Calculated properties

CaSc3Ga4 (space group P4/mmm) by DFT (r2SCAN) -> dNN(Sc–Ga) 2.90 Å, dNN(Ca–Ga) 3.00 Å
YHfAl (space group P4/nmm) by DFT (r2SCAN) -> dNN(Hf–Al) 2.93 Å, dNN(Y–Al) 3.13 Å
AuSc2NpO8 (space group C2/m) by DFT (r2SCAN) -> dNN(Np–O) 1.85 Å, dNN(Au–O) 1.98 Å, dNN(Sc–O) 2.06 Å
SrCa2MoN4 (space group Pbca) by DFT (r2SCAN) -> dNN(Mo–N) 1.85 Å, dNN(Ca–N) 2.36 Å, dNN(Sr–N) 2.57 Å
CePdHg (space group P-62m) by DFT (r2SCAN) -> dNN(Pd–Hg) 2.84 Å, dNN(Ce–Pd) 3.10 Å
LiHI3 (space group P-1) by r²SCAN+rVV10 -> dNN(H–I) 1.67 Å, dNN(Li–I) 2.79 Å
MgIrAs (space group P-62m) by DFT (r2SCAN) -> dNN(Ir–As) 2.52 Å, dNN(Mg–As) 2.75 Å
LiMgN (space group Pnma) by DFT (r2SCAN) -> dNN(Mg–N) 2.09 Å, dNN(Li–N) 2.12 Å